Calculations on Ba2Sb2O5 [#14] with r²SCAN yield a softest optical mode frequency at q = 0 (negative if unstable) of 36.72 cm-1, an average high-frequency dielectric constant of 4.569 and a long-wavelength index of refraction (isotropic average) of 2.137.